r²SCAN run on Mg3Pd2Ag2 [C2/m, No. 12] finished: mean interband ε2 from 800 to 2500 nm = 33
r²SCAN run on BaAlSn2 [Cmcm, No. 63] finished: mean interband ε2 from 800 to 2500 nm = 19
r²SCAN run on RhPt6Au [P4/mmm] finished: mean interband ε2 from 800 to 2500 nm = 76
r²SCAN run on Sc4AlGeN2 [P-6m2] finished: mean interband ε2 from 800 to 2500 nm = 27
r²SCAN run on RhIr2Sn4 [C2/m, No. 12] finished: mean interband ε2 from 800 to 2500 nm = 23
r²SCAN run on Sc3RuZn8 [P3m1, No. 156] finished: mean interband ε2 from 800 to 2500 nm = 42
r²SCAN run on YNiB4 [Pbam, No. 55] finished: mean interband ε2 from 800 to 2500 nm = 27
r²SCAN run on Zr2In3 [Fdd2, No. 43] finished: mean interband ε2 from 800 to 2500 nm = 28